Computed values

compound  space group  functional  remark  magnetic moment [μB per formula unit]
MoS₂  P4₂/nmc  rev-vdW-DF2  -  0.00
MnRuCu3As  P4/nmm  r2SCAN  the magnetic order is undecided  4.20
BaMnO3  P-6m2  r2SCAN  -  0.00
CsIO2F4  P-1  r2SCAN+rVV10  -  0.00